Computed values

Q: What does r²SCAN give for Zr3Hf3Sc (space group P6_3/m, hexagonal)?
A: The Im ε_inter at ħω = 0.5 eV is 46, the Im ε_inter at ħω = 0.75 eV is 50, the Im ε_inter at ħω = 1 eV is 43, the Im ε_inter at ħω = 1.25 eV is 32, the Im ε_inter at ħω = 1.5 eV is 26 and the Im ε_inter at ħω = 2 eV is 26.

Task: estimate the r²SCAN result for GaFeIr2 (space group Fm-3m, cubic).
Answer: Im ε_inter at ħω = 3 eV 22 and Im ε_inter at ħω = 5 eV 8.7

Q: What does r²SCAN give for VScSi (space group P4/nmm, tetragonal)?
A: The Im ε_inter at ħω = 0.5 eV is 24, the Im ε_inter at ħω = 0.75 eV is 22, the Im ε_inter at ħω = 1 eV is 22, the Im ε_inter at ħω = 1.25 eV is 28, the Im ε_inter at ħω = 1.5 eV is 27 and the Im ε_inter at ħω = 2 eV is 22.

Q: What does r²SCAN give for Al4Pt3La2Si2 (space group Cmmm, orthorhombic)?
A: The Im ε_inter at ħω = 3 eV is 9.9 and the Im ε_inter at ħω = 5 eV is 8.1.

Task: estimate the r²SCAN result for Au4Sr5Ba (space group C2/m, monoclinic).
Answer: Im ε_inter at ħω = 3 eV 2.4 and Im ε_inter at ħω = 5 eV 4.8

Q: What does r²SCAN give for MgRhCuGa (space group F-43m)?
A: The Im ε_inter at ħω = 3 eV is 8.1 and the Im ε_inter at ħω = 5 eV is 6.6.

Task: estimate the r²SCAN result for Cu3MnZr4 (space group P4/mmm, tetragonal).
Answer: Im ε_inter at ħω = 3 eV 12 and Im ε_inter at ħω = 5 eV 9.3

Q: What does r²SCAN give for MnCoN2 (space group I-42d, tetragonal)?
A: The Im ε_inter at ħω = 3 eV is 12 and the Im ε_inter at ħω = 5 eV is 5.7.